Simulation summary

crystal  symmetry  theory  remark  result
Y5Mg9Ga4  Amm2  r²SCAN  -  volume of the unit cell (36 atoms) 843.1 Å³
Ca5Pb4Al  P4/mmm  r²SCAN+rVV10  -  volume of the unit cell (Z = 1) 284.2 Å³
RbKNaAs  P6_3mc  DFT-LDA  -  volume of the unit cell 250.2 Å³; number of formula units Z 2
Zr2CrAu  Fm-3m  MS-B86bl  doubtful: a missing or small moment may come from starting with too little spin, or none  volume of the unit cell (16 atoms) 291.7 Å³
In2CO  I-42d  SevenNet-0 (machine-learned potential)  -  volume of the unit cell 265.8 Å³; number of formula units Z 4
La2Y2O  P4/mmm  HSE  -  volume of the unit cell 136.6 Å³; number of atoms in the cell 5
CsRbH2  P4/mmm  r²SCAN  -  volume of the unit cell 120.2 Å³; number of formula units Z 1
Ti4Mo3  C2/m  r²SCAN  -  volume of the unit cell (Z = 2) 225.8 Å³
Ta2Nb2As3P5  P1  GGA-PBEsol  -  volume of the unit cell 196.6 Å³; number of atoms in the cell 12
Sn7SiO16  Immm  r²SCAN  -  volume of the unit cell (48 atoms) 553.9 Å³; volume per atom 11.54 Å³
TaWMo2  P2/m  GGA-PBE  -  volume of the unit cell 65.65 Å³; number of formula units Z 1
C15 NbCr2  Fd-3m  PET-OMAD-S (machine-learned potential)  -  volume of the unit cell (Z = 8) 324.6 Å³
YZn  R-3m  GGA-PBEsol  -  volume of the unit cell (hexagonal axes, 6 atoms) 130.9 Å³; volume per atom 21.81 Å³
Sn2FeNbO6  Amm2  PET-OMat-S (machine-learned potential)  -  volume of the unit cell 278.2 Å³; number of formula units Z 2
SnGeSi6O16  C2  GGA-PBEsol  -  volume of the unit cell (48 atoms) 733.4 Å³; volume per atom 15.28 Å³
Eu2Cu(SO4)2(TeO3)2  P-1  r²SCAN  -  volume of the unit cell (21 atoms) 289.0 Å³; volume per atom 13.76 Å³
RhPdNi2Sn2  P4mm  PET-OMat-S (machine-learned potential)  -  volume of the unit cell (Z = 1) 95.67 Å³
CaIn2  P6_3/mmc  r²SCAN  -  volume of the unit cell (Z = 2) 162.1 Å³
ZrRu  Cmcm  BLYP  -  volume of the unit cell 298.5 Å³; number of atoms in the cell 16
Li3TaS3Te  R3m  r²SCAN  -  volume of the unit cell (hexagonal axes, 24 atoms) 704.6 Å³
Mg3Zr4Si2  Amm2  r²SCAN  -  volume of the unit cell 375.5 Å³; number of formula units Z 2
Na2PdH4  I4/mmm  GGA-PBEsol  -  volume of the unit cell (Z = 2) 180.4 Å³; volume per atom 12.89 Å³
Pa2TeS  R-3m  r²SCAN  -  volume of the unit cell (hexagonal axes, 12 atoms) 297.5 Å³
LaNi2Zn2  I4/mmm  DFT-LDA  -  volume of the unit cell (Z = 2) 161.4 Å³
TiRu3Al2  Cmmm  HSEsol  -  volume of the unit cell 158.7 Å³; number of atoms in the cell 12; volume per atom 13.23 Å³
MnCoGe  P6_3/mmc  SevenNet-l3i5 (machine-learned potential)  -  volume of the unit cell (Z = 2) 73.81 Å³
LiGd2OsO6  P21/c  r²SCAN  -  volume of the unit cell (Z = 2) 233.2 Å³
Sn2Ge3Te3SeS  R3m  r²SCAN+rVV10  -  volume of the unit cell (hexagonal axes, 30 atoms) 804.6 Å³
Ca2ZnSn  Fm-3m  r²SCAN  -  volume of the unit cell (Z = 4) 425.2 Å³
BaCN2  R-3c  r²SCAN  -  volume of the unit cell (hexagonal axes, Z = 18) 1442 Å³
Au3SbSe4  P-43m  PET-MAD-S 1.6 (machine-learned potential)  -  volume of the unit cell 188.6 Å³; number of atoms in the cell 8; volume per atom 23.57 Å³
ZrGe5Ta2C2  I4/mmm  PET-MAD-S 1.6 (machine-learned potential)  -  volume of the unit cell (20 atoms) 316.4 Å³; volume per atom 15.82 Å³